Computed values

Sr2LaAu6 [P6/mmm] | r2SCAN meta-GGA | shear modulus: 17 GPa | tensile modulus: 47 GPa